| Compound | Symmetry | System | Functional | Result | measured |
|---|---|---|---|---|---|
| KLiSi2O5 | P21 | - | hybrid DFT (HSE06) | computed smallest direct gap 6.71 eV | - |
| fcc aluminium | - | uniaxial [001] strain of +2%, laterally clamped | DFT (PBE) | computed bandgap energy 0.00 eV | unstrained Al (Fm-3m): band gap = 0 eV (a metal, no gap) |
| trigonal K5Li4Au | P-3m1, trigonal | - | DFT (r2SCAN) | density 1.60 g/cm^3; E_hull (compound itself excluded from the hull) 79 meV per atom; atomisation energy per atom 1.48 eV per atom; Fermi-level density of states 0.47 per eV per atom | - |
| CaF2-type nickel disilicide | - | pressure: 10 GPa | DFT (r2SCAN) | computed bandgap energy 0.00 eV | - |